## Y6MnGa2 [P-62m]
r²SCAN results
density: 4.99 g/cm³

## B6 Ga1 O18 Sr6 Y1 [R-3, rhombohedral], (3-2-12)-oriented surface, outermost layer O, subsurface O and 2 O
r²SCAN results
outer atoms move out from slab middle (O): -0.50 Å

## Ni2SbTe [P-3m1]
r²SCAN+rVV10 results
reflectance (450 nm): 47 %
reflectance (550 nm): 49 %
reflectance (633 nm): 60 %
reflectance (650 nm): 61 %

## Ag1 O10 P2 V2 [P2_1/c, monoclinic]
HSE results
calculated least direct gap: 2.07 eV

## Co4 Sn1 Zr1 [F-43m, cubic]
r²SCAN results
Curie temperature: 1250 K
mean field temperature: 1840 K
Curie Weiss temperature: 1840 K
magnon bandwidth: 849 meV

## P5 Ti4 [I4/m, tetragonal]
AM05 results
remark: doubtful: it includes the strain energy of another functional's geometry
formation energy: -0.93 eV per atom

## Bi2 Cl1 Dy1 O4 [P4/mmm, tetragonal], temp. 300 K
r²SCAN results
lattice thermal conductivity: 6.7 W/(m K)
isotopically pure lattice thermal conductivity: 6.7 W/(m K)
lattice thermal conductivity in 100 nm grains: 4.9 W/(m K)
lattice thermal diffusivity: 3.2 mm²/s
isochoric heat capacity: 2.12 MJ/(m³ K)
heat capacity weighted anharmonic linewidth percent of frequency: 2.7

## CsO3 [P21/c]
r²SCAN results
formation energy: -0.68 eV per atom

## ordered GeS0.5Se0.5 [Pmn2_1, orthorhombic], (010) plane strained biaxially by +1.6%, remaining dimensions unchanged
r²SCAN+rVV10 results
mean electron effective mass: 0.31 electron masses

## quartz-type GeO2, defect pair of a silicon-for-germanium substitution and a germanium-site vacancy (Si(Ge)–V(Ge))
r²SCAN results
remark: Si_Ge–v_Ge(-4) may not be converged; Si_Ge–v_Ge can rearrange into a lower defect
metastable transition level above valence band (-3/-4): 3.42 eV

## ordered CdGeAs1.5P0.5 [C2, monoclinic], holes
HSE06 + spin-orbit coupling results
highest power factor over relaxation time (300 K): 7.2 ×10¹⁰ W/(m K² s)
highest power factor over relaxation time (600 K): 26 ×10¹⁰ W/(m K² s)
highest power factor over relaxation time (900 K): 49 ×10¹⁰ W/(m K² s)

## Ag2 Au2 Zn5 [C2/m, monoclinic]
r²SCAN results
states at the Fermi level: 0.24 per eV per atom

## AgMoO2(PO4) [P21/c], interstitial H
HSE results
remark: further charges may be stable
transition level above valence band (+1/0): 2.08 eV
transition level below conduction band (+1/0): 1.27 eV

## S2 Sc2 Te1 [Immm, orthorhombic]
r²SCAN+rVV10 results
lattice thermal conductivity along a at 300 K by the Boltzmann equation in r2SCAN: 6.78 W/(m K)
lattice thermal conductivity along b at 300 K by the Boltzmann equation in r2SCAN: 7.97 W/(m K)
lattice thermal conductivity along c at 300 K by the Boltzmann equation in r2SCAN: 5.02 W/(m K)
free path beyond which half of the heat is carried at 300 K by the Boltzmann equation in r2SCAN: 24.3 nm
mean lattice thermal conductivity with one isotope of each element at 300 K by the Boltzmann equation in r2SCAN: 6.67 W/(m K)
share of the heat-carrying phonons' scattering that is by four-phonon collisions at 300 K by the Boltzmann equation in r2SCAN: 17.9 %

## Ag1 La2 Pd3 Sn4 [P-4m2, tetragonal]
r²SCAN results
interband ε2 (3 eV): 9.7
interband ε2 (5 eV): 7.7

## Ag3GaAl4 [Pmn21]
r²SCAN results
states at the Fermi level: 0.33 per eV per atom

## β-Si3N4, defect pair of a boron-for-silicon substitution and a magnesium-for-silicon substitution (B(Si)–Mg(Si))
HSE results
transition level above valence band (0/-2): 1.07 eV
transition level below conduction band (0/-2): 4.71 eV
transition level above valence band (-2/-3): 2.65 eV
transition level below conduction band (-2/-3): 3.13 eV

## PbSn3Se4 [Pm]
r²SCAN with spin-orbit coupling results
band gap with spin-orbit coupling in r2SCAN: 0.69 eV

## Ce2 N6 Ta1 U1 [P2_1/c, monoclinic]
r²SCAN results
mean Bader basin volume (Ce): 16.9 Å³
mean Bader basin volume (U): 14.3 Å³
mean Bader basin volume (Ta): 9.8 Å³
mean Bader basin volume (N): 13.1 Å³

## Np1 O5 P1 [Pnma, orthorhombic]
r²SCAN+U results
volume: 14.8 Å³ per atom

## Cr1 Cs2 O12 Te3 [R-3m, rhombohedral]
r²SCAN shifted to the HSE06 gap results
refractive index at long wavelengths: 1.98
electronic permittivity: 3.93
refractive index at 589 nm: 2.07
birefringence at long wavelengths: 0.161
birefringence at 589 nm: 0.261
onset of direct absorption at 1 per μm: 2.47 eV

## Sc2Rh5Ir [Pbam]
r²SCAN results
colour CIELAB (L*): 88
colour CIELAB (a*): -3
colour CIELAB (b*): 16
colour CIELAB (C*): 16

## Ca5 O6 Sr1 [C2/m, monoclinic], holes
r²SCAN + spin-orbit coupling results
highest power factor over relaxation time (300 K): 21 ×10¹⁰ W/(m K² s)
highest power factor over relaxation time (600 K): 57 ×10¹⁰ W/(m K² s)
highest power factor over relaxation time (900 K): 77 ×10¹⁰ W/(m K² s)

## Bi1 O8 Sb1 Sc2 [Cmmm, orthorhombic]
GGA-PBEsol results
hole mass (harmonic mean over directions): 1.641 m_e
shear modulus (Hill average): 81.91 GPa
Young's modulus (Hill average): 212.1 GPa
Poisson's ratio (Hill average): 0.295
longitudinal speed of sound in a polycrystal: 6.777 km/s
transverse speed of sound in a polycrystal: 3.657 km/s

## Rb3Na2PuF9 [P-3m1]
r²SCAN results
energy above hull: 51 meV/atom
cohesive energy: 4.30 eV/atom
density: 4.44 g/cm³
formation energy with spin-orbit coupling: -3.276 eV/atom

## hexagonal Na3Sb(10-10)/monoclinic Y2SiO5(11-1) interface
r²SCAN+rVV10 results
work of separation: 0.954 J/m²
shortest distance across: 2.20 Å
interface dipole: 0.271 eV

## PbBi2S4 [Pnma]
HSEsol results
calculated least direct gap: 1.55 eV

## Al1 Cs2 F5 [P4/mmm, tetragonal]
PET-MAD-S 1.6 (machine-learned potential) results
elastic constant C44: 19.41 GPa
Poisson's ratio (Hill average): 0.268
longitudinal speed of sound in a polycrystal: 3.754 km/s
transverse speed of sound in a polycrystal: 2.113 km/s
elastic Debye temperature: 255.1 K

## H1 N2 P1 [P2_12_12_1, orthorhombic]
r²SCAN results
rms displacement at 298 K (P, a): 0.060 Å
rms displacement at 298 K (P, b): 0.062 Å
rms displacement at 298 K (P, c): 0.061 Å
rms displacement at 298 K (N, a): 0.073 Å
rms displacement at 298 K (N, b): 0.078 Å
rms displacement at 298 K (N, c): 0.084 Å

## In2 O7 Ti2 [C2/m, monoclinic], -2% equibiaxial strain in (001)
CAM-B3LYP+SOC results
calculated smallest direct gap: 8.055 eV
energy relative to the unstrained cell: 8.081 meV/atom
mean in-plane stress, positive in tension: -4.816 GPa

## As1 Sb3 Se3 [R-3m, rhombohedral]
rev-vdW-DF2 results
formation energy: -0.19 eV per atom

## Ba3 Mn1 O9 Sb2 [C2/c, monoclinic]
r²SCAN+U results
sizes of spin moments (with spin-orbit coupling, Mn): 4.21 μB